Computed values

KMnP (#129) was studied in r²SCAN+rVV10, where its density of states effective mass for electrons equals 3.7 mₑ, its effective density of states in the conduction band at 300 K equals 1.8e+20 cm^-3, its energy offset of the next same-spin conduction band equals 0.00 eV, its m_h* equals 0.77 mₑ, its density-of-states mass m_d* for holes equals 2.8 mₑ and its N_V (300 K) equals 1.2e+20 cm^-3.

YCrNpO₆ (#163) was studied in DFT-r2SCAN, where its density of states effective mass for electrons equals 7.8 mₑ, its effective density of states in the conduction band at 300 K equals 5.4e+20 cm^-3, its energy offset of the next same-spin conduction band equals 0.00 eV, its separation between E_c↑ and E_c↓ equals 0.23 eV, its m_h* equals 3.0 mₑ and its density-of-states mass m_d* for holes equals 2.9 mₑ.

MgCr₂Se₄ (#227) was studied in DFT-r2SCAN, where its density of states effective mass for electrons equals 1.4 mₑ, its effective density of states in the conduction band at 300 K equals 4.3e+19 cm^-3, its energy offset of the next same-spin conduction band equals 0.00 eV, its separation between E_c↑ and E_c↓ equals 0.59 eV, its m_h* equals 3.4 mₑ and its density-of-states mass m_d* for holes equals 5.8 mₑ.

Mg₂FeO₂(BO₃) ludwigite was studied in r²SCAN+U, where its density of states effective mass for electrons equals 6.2 mₑ, its effective density of states in the conduction band at 300 K equals 3.9e+20 cm^-3, its energy offset of the next same-spin conduction band equals 0.00 eV, its m_h* equals 2.0 mₑ, its density-of-states mass m_d* for holes equals 4.9 mₑ and its N_V (300 K) equals 2.7e+20 cm^-3.

BaLa₂MgO₅ (#71) was studied in DFT-r2SCAN, where its density of states effective mass for electrons equals 0.99 mₑ, its effective density of states in the conduction band at 300 K equals 2.5e+19 cm^-3, its energy separation to the next conduction band equals 1.78 eV, its m_h* equals 3.1 mₑ, its density-of-states mass m_d* for holes equals 5.2 mₑ and its N_V (300 K) equals 2.9e+20 cm^-3.

C₁₄H₁₈Br₂HgN₂ (#2) was studied in r²SCAN+rVV10, where its density of states effective mass for electrons equals 2.6 mₑ, its effective density of states in the conduction band at 300 K equals 1e+20 cm^-3, its energy separation to the next conduction band equals 0.06 eV, its m_h* equals 5.7 mₑ, its density-of-states mass m_d* for holes equals 6.7 mₑ and its N_V (300 K) equals 4.3e+20 cm^-3.

Within r²SCAN+rVV10, C₃₈H₃₂F₂N₂Si₂ (#2) is found to have a density of states effective mass for electrons of 4.2 mₑ, an effective density of states in the conduction band at 300 K of 2.1e+20 cm^-3, an energy separation to the next conduction band of 1.44 eV, a m_h* of 29 mₑ, a density-of-states mass m_d* for holes of 12 mₑ and a N_V (300 K) of 1e+21 cm^-3.

Within r²SCAN+rVV10, gallium tribromide (GaBr₃) (#14) is found to have a density of states effective mass for electrons of 0.52 mₑ, an effective density of states in the conduction band at 300 K of 9.4e+18 cm^-3, an energy separation to the next conduction band of 0.20 eV, a m_h* of 3.2 mₑ, a density-of-states mass m_d* for holes of 11 mₑ and a N_V (300 K) of 9.3e+20 cm^-3.